First-principles data

hafnium nickel silicide Hf3Ni2Si3 (Cmcm); r2SCAN meta-GGA; energy width of the hyperbolic regime: 0.00 eV; CIELAB chroma C*_ab: 3; perceptual lightness L*: 75; color coordinate a*: -1; b* component in CIE L*a*b* color space: 3; minimum principal-axis plasma energy ħω_p,min: 2.74 eV
Mn6Fe7 (I4/mmm); r2SCAN meta-GGA; energy width of the hyperbolic regime: 0.00 eV; CIELAB chroma C*_ab: 2; perceptual lightness L*: 80; color coordinate a*: 2; b* component in CIE L*a*b* color space: -1; minimum principal-axis plasma energy ħω_p,min: 1.19 eV
zirconium silicide Zr3Si2 (P4/mbm); r2SCAN meta-GGA; energy width of the hyperbolic regime: 0.00 eV; CIELAB chroma C*_ab: 5; perceptual lightness L*: 75; color coordinate a*: 0.00; b* component in CIE L*a*b* color space: 5; minimum principal-axis plasma energy ħω_p,min: 3.47 eV
CsBa5Ta4Nb2O18 (P-6m2); r2SCAN meta-GGA; energy width of the hyperbolic regime: 0.22 eV; CIELAB chroma C*_ab: 17; perceptual lightness L*: 39; color coordinate a*: 16; b* component in CIE L*a*b* color space: 6; minimum principal-axis plasma energy ħω_p,min: 0.46 eV
Tb3Ni2Ga9 intermetallic (Immm); r2SCAN meta-GGA; energy width of the hyperbolic regime: 0.00 eV; CIELAB chroma C*_ab: 2; perceptual lightness L*: 79; color coordinate a*: 0.00; b* component in CIE L*a*b* color space: 1.9; minimum principal-axis plasma energy ħω_p,min: 2.65 eV
copper germanide Cu5Ge (R32); r2SCAN meta-GGA; energy width of the hyperbolic regime: 0.00 eV; CIELAB chroma C*_ab: 5; perceptual lightness L*: 86; color coordinate a*: 1; b* component in CIE L*a*b* color space: 4; minimum principal-axis plasma energy ħω_p,min: 6.27 eV